DFT results

According to r2SCAN meta-GGA, K2PtC2 (space group P-3m1) has a vibrational entropy S_vib at T = 50 K of 29.0 J/(mol K), a vibrational entropy S_vib at T = 100 K of 67.5 J/(mol K), a vibrational entropy S_vib at T = 200 K of 123.5 J/(mol K), a vibrational entropy S_vib at T = 298 K of 162.5 J/(mol K), a vibrational entropy S_vib at T = 600 K of 239.0 J/(mol K) and a vibrational entropy S_vib at T = 1000 K of 299.0 J/(mol K).
According to r2SCAN meta-GGA, AgAu₄ (space group No. 71) has a convex hull distance ΔE_hull of 8 meV per atom, a cohesive energy Ec of 3.35 eV atom⁻¹, a density of states at the Fermi energy of 0.25 per eV per atom, a band-structure Sommerfeld coefficient γ_band of 2.90 mJ/(mol K²), a ρ_calc of 17.05 g/cm^3 and a SOC-corrected formation energy of -0.038 eV atom⁻¹.
Measurements on BaWO4 (I41/a) find a heat capacity of 133.8 J/(mol K) (298 K). At the r2SCAN meta-GGA level, barium tungstate-II (BaWO4) shows an isochoric molar heat capacity at 50 K of 29.4 J/(mol K), an isochoric molar heat capacity at 100 K of 58.8 J/(mol K), an isochoric molar heat capacity at 200 K of 94.8 J/(mol K), an isochoric molar heat capacity at 298 K of 114.6 J/(mol K), an isochoric molar heat capacity at 600 K of 138.0 J/(mol K) and an isochoric molar heat capacity at 1000 K of 145.2 J/(mol K).
According to r2SCAN meta-GGA, NbPt (space group No. 123) has a S_298.15 of 69.78 J/(mol K).
At the r2SCAN meta-GGA level, ThMn12-type YFe₁₂ (space group No. 139) shows a convex hull distance ΔE_hull of 33 meV per atom, a cohesive energy Ec of 4.60 eV atom⁻¹, a density of states at the Fermi energy of 0.63 per eV per atom, a band-structure Sommerfeld coefficient γ_band of 19.5 mJ/(mol K²) and a ρ_calc of 7.35 g/cm^3.
According to PBEsol+DMFT, RuNi2Pt2Pd (space group P4/mmm) has an electronic specific heat coefficient of 33.246 mJ/(mol K²).
According to r2SCAN meta-GGA, Ti₄Cr₃Mn₅ (space group No. 38) has a convex hull distance ΔE_hull of 37 meV per atom, a cohesive energy Ec of 3.84 eV atom⁻¹, a density of states at the Fermi energy of 0.63 per eV per atom, a band-structure Sommerfeld coefficient γ_band of 17.8 mJ/(mol K²) and a ρ_calc of 6.20 g/cm^3.
At the PBEsol+DMFT level, ZrWNb₂N₄ (space group No. 156) shows an electronic specific heat coefficient of 11.896 mJ/(mol K²).